DFT results

tetragonal GeSe₄Y₅ (space group I4/m, no. 87)
functional: DFT (r2SCAN)
elastic stiffness C16: 23.1 GPa

monoclinic CaN₄Y₂Zr (space group P2/m, no. 10)
functional: DFT (r2SCAN)
elastic stiffness C44: 125 GPa
elastic stiffness C55: 126 GPa
elastic stiffness C66: 135 GPa
elastic stiffness C15: -5.2 GPa
elastic stiffness C25: 2.1 GPa
elastic stiffness C35: -3.9 GPa